Computed values

the study of adsorption in HSE06 (starting from r²SCAN's structures) predicts that a (0001)-oriented surface of 211 MAX phase AlCNb2 has an O adsorption energy (HSE06) of -2.698 eV.